First-principles data

According to DFT-r2SCAN, Pd8 Se1 Si2 (space group C2/m) has an ε$_{2}$ at 0.5 eV excluding the intraband (Drude) term of 89, an ε$_{2}$ at 0.75 eV excluding the intraband (Drude) term of 44, an ε$_{2}$ at 1 eV excluding the intraband (Drude) term of 27, an ε$_{2}$ at 1.25 eV excluding the intraband (Drude) term of 23, an ε$_{2}$ at 1.5 eV excluding the intraband (Drude) term of 24 and an ε$_{2}$ at 2 eV excluding the intraband (Drude) term of 18. At the DFT-r2SCAN level, Ca1 Cu3 O14 P4 (space group P2$_{1}$/c) shows a net spin moment of 0.00 μB/atom.